First-principles data

SrCa2BiN (P4/mmm), V_Bi center, at the chemical potential limit most favorable to the defect by r2SCAN+rVV10 with HSE06 band edges (remark: further charges may be stable) -> ΔHf (EF = E_VBM + Eg/2) 0.52 eV
orthorhombic MgGeN2, O_N center, Wyckoff site 4a, (x, y, z) = (0.06, 0.61, 0.37), atomic chemical potentials minimizing the defect formation energy by r2SCAN with HSE06 band edges -> ΔHf (EF = E_VBM + Eg/2) 1.37 eV
Li2GeO3 (Cmc2_1), V_Li center, at the chemical potential limit most favorable to the defect by r2SCAN with HSE06 band edges (remark: further charges may be stable) -> ΔHf (EF = E_VBM + Eg/2) 1.45 eV
HgCdTe2 (Pmn21), Li on Cd's site, in the growth that favours it most by r2SCAN+rVV10 with HSE06 band edges -> ΔHf (EF = E_VBM + Eg/2) 0.28 eV
wollastonite-2M (CaSiO3), V_O center, 4e (0.24, 0.63, 0.01), under optimal growth conditions for forming this defect by r2SCAN with HSE06 band edges -> ΔHf (EF = E_VBM + Eg/2) 1.12 eV
BeCN2 (I-42d), N vacancy, in equilibrium with the phases into which the crystal would decompose by r2SCAN with HSE06 band edges (remark: further charges may be stable) -> ΔHf (EF = E_VBM + Eg/2) 2.68 eV
spinel MgSc2Se4, V_Mg center, at the chemical potential limit most favorable to the defect by r2SCAN with HSE06 band edges -> ΔHf (EF = E_VBM + Eg/2) 0.65 eV
Cu2CdSnSe2S2 (Fmm2), S_Se center, at the chemical potential limit most favorable to the defect by r2SCAN with HSE06 band edges -> ΔHf (EF = E_VBM + Eg/2) 0.02 eV